Ga2AlAsSe3 in Cm, (010) surface plane, Ga2AlAsSe3 termination above Ga2AlAsSe3, from the bulk band edges by HSE06 → surface ionization energy 5.61 eV
MgZnO2 in P3m1, (11-20) surface plane by r2SCAN → surface ionization energy 5.83 eV
AgInSe2 in R3m, (11-20) surface plane, 4.3 Å slab by r2SCAN+D3(BJ) → surface ionization energy 6.05 eV
Ag2HgGeSeS3 in Cm, (110) surface plane, half a plane of Hg termination above Se, from the bulk band edges by HSE06 → surface ionization energy 5.89 eV
Sr2MgGe2O7 in P-421m, (101) surface plane, O (out of GeO) termination above Sr, O, O, Ge (out of GeO) and O, from the bulk band edges by r2SCAN → surface ionization energy 6.53 eV
CaNi2O3(O2) in Pmmn, (011) surface plane, O termination above O (out of NiO) and Ca, from the bulk band edges by r2SCAN → surface ionization energy 5.60 eV
double perovskite Ba2ScNbO6 in Fm-3m, (100) surface plane, Ba2O2 termination above ScNbO4, from the bulk band edges by r2SCAN → surface ionization energy 3.85 eV
Sn6SiO8 in F-43m, (110) surface, ending in 2 Sn over O, from the bulk band edges by r2SCAN → surface ionization energy 5.09 eV